{"formula": "MnMgSe2", "sg": "P-4m2", "xc": "r2SCAN", "atomic volume [Å^3/atom]": 25.6}
{"formula": "NaAu4InGa3", "sg": "C2", "xc": "r2SCAN", "atomic volume [Å^3/atom]": 22.0}